Calculated properties

| Formula | Space group | Method | Remark | Result |
|---|---|---|---|---|
| AgB4C4In | P2/m | PBE | - | volume of the conventional unit cell (10 atoms) 114.1 Å³; volume per atom 11.41 Å³ |
| Br2Cl4KMgSb | C2 | r2SCAN | - | unit-cell volume (Z = 2) 561.6 Å³; volume per atom 31.20 Å³ |
| AuSn4 | I41/a | TM | - | unit cell volume 495.2 Å³; number of atoms in the cell 20; volume per atom 24.76 Å³ |
| Al7BaGeSr | P4mm | PBE | - | unit cell volume (10 atoms) 230.1 Å³ |
| InMnRh2 | P4/mmm | r2SCAN | - | volume of the conventional unit cell 61.04 Å³; number of atoms in the cell 4; volume per atom 15.26 Å³ |
| CoV2 | I4/mcm | optB88-vdW | - | unit cell volume 151.6 Å³; number of formula units Z 4 |
| TiSiC2 | P63mc | SevenNet-0 (machine-learned potential) | - | volume of the conventional unit cell 92.77 Å³; number of atoms in the cell 8; volume per atom 11.60 Å³ |
| Pt8CuAg | P4/m | PBEsol | - | unit-cell volume (10 atoms) 148.2 Å³; volume per atom 14.82 Å³ |
| 84R-SiC | R3m | HSE06 | - | unit cell volume (hexagonal axes, Z = 84) 1727 Å³ |
| BaAl2Ge2 | P-3m1 | r2SCAN | - | unit cell volume 124.1 Å³; number of formula units Z 1 |
| AlB5As6 | P-62m | GFN1-xTB (tight binding) | doubtful: it relaxed to a cell whose proportions differ from the given one's by over 8% | unit cell volume 213.9 Å³; number of atoms in the cell 12 |
| defect chalcopyrite CdAl2Se4 | I-4 | Hartree-Fock | - | unit cell volume (14 atoms) 397.8 Å³ |
| TiNiSi-type NbOsSi | - | PBE | - | cell volume (Z = 4) 181.3 Å³ |
| lanthanum monoxide (LaO) | P63/m | r2SCAN+rVV10 | - | cell volume 299.4 Å³; number of formula units Z 6 |
| LiNbO3-type magnesium titanate | - | PBEsol | - | cell volume V (hexagonal axes, Z = 6) 304.8 Å³ |
| CuMnNaSe2 | P3m1 | BEEF-vdW | - | cell volume V 109.0 Å³; number of atoms in the cell 5 |
| Cu2MgO4 | Pbcm | r2SCAN | - | volume of the conventional unit cell (28 atoms) 272.4 Å³ |
| ScSi2Zr2 | P4/mbm | r2SCAN | - | volume of the unit cell (10 atoms) 188.0 Å³; volume per atom 18.80 Å³ |
| BHfRh3 | Pm-3m | PBEsol | - | unit-cell volume (5 atoms) 67.68 Å³ |
| Ag2Al | C2/c | SOGGA11 | - | volume of the unit cell 209.0 Å³; number of formula units Z 4; volume per atom 17.41 Å³ |
| CuI6InRb2 | P1 | r2SCAN+rVV10 | - | conventional cell volume 387.5 Å³; number of atoms in the cell 10 |
| AlAs4Ga2In | Cm | PBEsol | - | volume of the conventional unit cell 383.9 Å³; number of formula units Z 2 |
| CdClO4Re | C2/m | r2SCAN | - | unit cell volume 576.5 Å³; number of formula units Z 4 |
| In3Ru | P42/mnm | PET-MAD-S 1.6+D3(BJ) (machine-learned potential) | - | volume of the conventional unit cell (16 atoms) 351.4 Å³; volume per atom 21.96 Å³ |
| GaIn3Sn4 | Cmmm | PBEsol | - | unit-cell volume 402.7 Å³; number of formula units Z 2 |
| Ge4Pd6Pt | P3m1 | PBEsol | - | cell volume V (Z = 1) 176.4 Å³ |
| F4LiMn | I41/amd | PBE+U | not the ground state | cell volume V 283.5 Å³; number of atoms in the cell 24; volume per atom 11.81 Å³ |
| Bi4SSc5 | I4/mmm | r2SCAN | - | unit-cell volume (20 atoms) 508.6 Å³ |
| CuSnAsTe | R3m | PET-MAD-S 1.6 (machine-learned potential) | - | cell volume (hexagonal axes) 327.5 Å³; number of atoms in the cell 12 |
| Ag6Co3Ni5Ru2 | P1 | PET-OMat-S (machine-learned potential) | - | unit cell volume (Z = 1) 221.1 Å³ |
| Ba2GaTe5Y | Cmc21 | r2SCANh | - | conventional cell volume 1305 Å³; number of formula units Z 4 |
| KLa2NaO12Sn4 | I4/mmm | r2SCAN | - | unit-cell volume (40 atoms) 533.1 Å³ |